| Crystal | Symmetry | Method | Result |
|---|---|---|---|
| CsRbBr2 | P-6m2 | PET-MAD-S 1.6 (machine-learned potential) | cell volume 179.4 Å³; number of atoms in the cell 4 |
| Tl$_{2}$Au$_{2}$P$_{2}$Se$_{6}$ | C2/m | r2SCAN+rVV10 | cell volume V (Z = 2) 624.7 Å³ |